r2SCAN gives Mo₃ReV₄ (#69) a volume of 14.3 Å³ per atom.

r2SCAN predicts that Ag₂Ca₄N (#141) has an average volume of calcium atoms by Bader partitioning of 15.6 Å³, an average volume of silver atoms by Bader partitioning of 42.1 Å³ and an average volume of nitrogen atoms by Bader partitioning of 19.7 Å³.

r2SCAN gives the (100) surface of Au8Al (C2/m) (17.6 Å film) a work function φ of 4.83 eV.

r²SCAN+rVV10 predicts that TlSbSe2 (R-3m) has a bulk modulus B of 45 GPa.

r2SCAN gives Fe2Ni9Al (P4/mmm) a Drude plasma frequency of 4.81 eV, an RMS Fermi velocity of 4.52 ×10⁵ m/s, a resistivity–mean free path product (ρλ) of 12.4 ×10⁻¹⁶ Ω m², a minimum unscreened plasma frequency of 4.44 eV, a ħω_p (max) of 4.98 eV and a resistivity × MFP along the best axis of 11.7 ×10⁻¹⁶ Ω m².

r²SCAN+rVV10 predicts that CrKS₃ (#71) has a distance to the convex hull of 196 meV per atom, an atomization energy per atom of 3.63 eV atom⁻¹ and a crystallographic density Dx of 2.52 g/cm^3.

HSE06 gives the (1 1 0) facet of AlZnAuSc (#216) (slab thickness = 6.8 Å) a calculated bandgap energy of 0.00 eV.

r²SCAN with HSE06 band edges gives a Mn atom occupying a Mg lattice site in rock-salt MgO an unpaired-electron count n_unp at a net charge of +2 of 3, an unpaired-electron count n_unp at a net charge of +1 of 4 and an unpaired-electron count n_unp at a net charge of 0 of 5.